Simulation summary

| Formula | Symmetry | Case | Method | Remark | Surface energy [J/m2] |
|---|---|---|---|---|---|
| BaGdZn2Ge2 | P6_3/mmc | (11-28) face | DFT-r2SCAN | - | 0.96 |
| Sr2V3O9 | Cc | (20-1) face | DFT-r2SCAN | may be polar | 0.73 |
| ScTaO4 | P2_1 | (001) face, 15.4 Å thick | DFT-r2SCAN | - | 1.94 |
| MnAl | Pm-3m | (110) face, 6.2 Å thick | HSE12s | doubtful: it includes the strain energy of another functional's geometry | 0.87 |
| NaVN2 | I-42d | (112) face | DFT-r2SCAN | - | 1.49 |
| VRh4Pt4 | I4/mmm | (110) face | DFT-r2SCAN | - | 2.09 |
| SrSb2 | P2_1/m | (011) face | r2SCAN+rVV10 | perhaps lowered by a distortion | 0.59 |
| CsCoAlF6 | Imma | (112) face | DFT-r2SCAN | perhaps lowered by a distortion | 0.70 |
| La5Tl3 | I4/mcm | (100) face, terminated by La over Tl | DFT-r2SCAN | - | 0.91 |
| VIr2 | I41/amd | (101) surface, 11.2 Å film | DFT-r2SCAN | doubtful: it includes the strain energy of another functional's geometry | 3.31 |
| Pd4Ag | Immm | (110) face, 9.0 Å thick | rev-vdW-DF2 | doubtful: it includes the strain energy of another functional's geometry | 1.55 |
| Ta4Ru | I4/m | (211) face | r2SCAN+rVV10 | - | 3.31 |
| RuIrSn8 | C222 | (111) face | DFT-r2SCAN | - | 0.69 |
| Ho3CrO6 | R-3 | (0001) face | DFT-r2SCAN | - | 1.52 |
| Cu7Al3 | C2/m | (110) surface, 7.1 Å film | DFT-HSE06 | doubtful: it includes the strain energy of another functional's geometry | 1.46 |
| La5Ru2 | C2/c | (100) face, terminated by La over Ru | DFT-r2SCAN | - | 0.70 |
| Zr2Zn | I4/mmm | (100) face | DFT-r2SCAN | - | 1.86 |
| Hf2Mn3Ni | R-3m | (11-20) face | DFT-r2SCAN | - | 2.10 |
| Lu6TeO12 | R-3 | (0001) surface | DFT-r2SCAN | - | 1.02 |
| NdFe2Si2 | I4/mmm | (103) surface, ending in Fe over Si | DFT-r2SCAN | - | 1.47 |
| MgCdZn2Te4 | I-4 | (103) face | r2SCAN+rVV10 | - | 0.57 |
| C2F4 | P2_1/c | (10-2) face | r2SCAN+rVV10 | - | 0.13 |
| ordered CdTe0.25Se0.75 | I-42m | (103) face | r2SCAN+rVV10 | - | 0.59 |
| Nb2InC MAX phase | P63/mmc | (0001) surface | DFT-r2SCAN | - | 1.91 |